Li3CuS2 (Ibam)
functional: r²SCAN+rVV10, averaged at 300 K
mean hole mass: 0.99 mₑ

PbCuBS3 (P213)
functional: r²SCAN+rVV10, averaged at 300 K
mean hole mass: 2.49 mₑ

thallous arsenate (Tl3AsO4) (Imm2)
functional: a calculation of effective masses (r²SCAN on HSE06's structure, without spin-orbit coupling)
mean hole mass: 2.39 mₑ
density-of-states mass of the electrons: 1.04 mₑ
electron mass in the lightest direction: 0.39 mₑ
electron mass in the heaviest direction: 0.45 mₑ
electrons' distance to the next band at their edge: 1.77 eV
density-of-states mass of the holes: 6.30 mₑ

ThHfN2Te (I4mm)
functional: a calculation of effective masses (r²SCAN on HSE06's structure, without spin-orbit coupling)
mean hole mass: 0.46 mₑ
density-of-states mass of the electrons: 2.08 mₑ
electron mass in the lightest direction: 1.31 mₑ
electron mass in the heaviest direction: 1.95 mₑ
electrons' distance to the next band at their edge: 1.44 eV
density-of-states mass of the holes: 2.04 mₑ

BaPbS2 (P4/mmm)
functional: r²SCAN+rVV10, averaged at 300 K
mean hole mass: 0.25 mₑ

SbAs3Te6 (P3m1)
functional: r²SCAN, averaged at 300 K
mean hole mass: 0.35 mₑ

cubic indium digermanate
functional: r²SCAN, averaged at 300 K
mean hole mass: 4.04 mₑ

bismuth thiochloride (BiSCl) (Pnma)
functional: r²SCAN, averaged at 300 K
mean hole mass: 1.45 mₑ

Cd3In2Te6 (R3)
functional: r²SCAN, averaged at 300 K
mean hole mass: 1.143 mₑ

K2Al2Sb2O7 (P-3m1)
functional: a calculation of effective masses (r²SCAN on HSE06's structure, without spin-orbit coupling)
mean hole mass: 3.39 mₑ
density-of-states mass of the electrons: 1.17 mₑ
electron mass in the lightest direction: 0.61 mₑ
electron mass in the heaviest direction: 1.18 mₑ
electrons' distance to the next band at their edge: 1.62 eV
density-of-states mass of the holes: 8.04 mₑ

YSBr (Pmmn)
functional: a calculation of effective masses (r²SCAN on HSE06+D3's structure, without spin-orbit coupling)
mean hole mass: 0.59 mₑ
density-of-states mass of the electrons: 1.07 mₑ
electron mass in the lightest direction: 0.52 mₑ
electron mass in the heaviest direction: 2.16 mₑ
electrons' distance to the next band at their edge: 0.43 eV
density-of-states mass of the holes: 1.28 mₑ

Sr3PbSe4 (I4/mmm)
functional: r²SCAN+rVV10, averaged at 300 K
mean hole mass: 0.29 mₑ

LiFeS2 (I-42d)
functional: r²SCAN+rVV10, averaged at 300 K
mean hole mass: 1.31 mₑ

HfZr2Cl6 (Cm)
functional: r²SCAN+rVV10, averaged at 300 K
mean hole mass: 0.67 mₑ

NbS2ICl (Cm)
functional: r²SCAN+rVV10, averaged at 300 K
mean hole mass: 2.05 mₑ

TlAgSe (P4/nmm)
functional: r²SCAN+rVV10, averaged at 300 K
mean hole mass: 0.56 mₑ

Tl2PbSe2 (R-3m)
functional: r²SCAN+rVV10, averaged at 300 K
mean hole mass: 0.14 mₑ

RbNbSe2 (P63/mmc)
functional: a calculation of effective masses (r²SCAN on HSE06's structure, without spin-orbit coupling)
mean hole mass: 0.54 mₑ
density-of-states mass of the electrons: 4.07 mₑ
electron mass in the lightest direction: 0.68 mₑ
electron mass in the heaviest direction: 0.99 mₑ
electrons' distance to the next band at their edge: 0.45 eV
density-of-states mass of the holes: 0.55 mₑ

BaFe2Se4 (I4/m)
functional: r²SCAN, averaged at 300 K
mean hole mass: 1.47 mₑ

LaGa2I5 (P21/m)
functional: r²SCAN+rVV10, averaged at 300 K
mean hole mass: 0.55 mₑ

BaFeO2F (P4/mmm)
functional: r²SCAN, averaged at 300 K
mean hole mass: 0.65 mₑ

Ag2BrCl (P4mm)
functional: r²SCAN, averaged at 300 K
mean hole mass: 1.56 mₑ

BaAg2MgV2O8 (P-3)
functional: r²SCAN, averaged at 300 K
mean hole mass: 3.06 mₑ

indium telluride chloride (InTeCl) (Pnnm)
functional: a calculation of effective masses (r²SCAN on HSE06+D3's structure, without spin-orbit coupling)
mean hole mass: 0.97 mₑ
density-of-states mass of the electrons: 0.26 mₑ
electron mass in the lightest direction: 0.18 mₑ
electron mass in the heaviest direction: 0.38 mₑ
electrons' distance to the next band at their edge: 0.49 eV
density-of-states mass of the holes: 1.87 mₑ

Y2Br2Cl (C2/m)
functional: a calculation of effective masses (r²SCAN on HSE06+D3's structure, without spin-orbit coupling)
mean hole mass: 4.54 mₑ
density-of-states mass of the electrons: 3.25 mₑ
electron mass in the lightest direction in r2SCAN: 0.91 mₑ
electron mass in the heaviest direction: 9.24 mₑ
electrons' distance to the next band at their edge: 0.36 eV
density-of-states mass of the holes: 8.05 mₑ

CaBiO3 (R3)
functional: r²SCAN+rVV10, averaged at 300 K
mean hole mass: 1.80 mₑ

Ba3AsN (P63/mmc)
functional: a calculation of effective masses (r²SCAN on HSE06's structure, without spin-orbit coupling)
mean hole mass: 0.39 mₑ
density-of-states mass of the electrons: 0.80 mₑ
electron mass in the lightest direction: 0.34 mₑ
electron mass in the heaviest direction: 1.28 mₑ
electrons' distance to the next band at their edge: 0.00 eV
density-of-states mass of the holes: 0.39 mₑ

In3AsTe2Br2 (P3m1)
functional: r²SCAN+rVV10, averaged at 300 K
mean hole mass: 0.91 mₑ

sodium aurate (NaAuO2) (Cmcm)
functional: r²SCAN, averaged at 300 K
mean hole mass: 2.22 mₑ

cadmium gallium oxide spinel
functional: r²SCAN, averaged at 300 K
mean hole mass: 1.72 mₑ

MgAl2Ge2O8 (Cmce)
functional: r²SCAN, averaged at 300 K
mean hole mass: 2.30 mₑ

Cs2PdI2Br4 (I4/mmm)
functional: r²SCAN+rVV10, averaged at 300 K
mean hole mass: 1.185 mₑ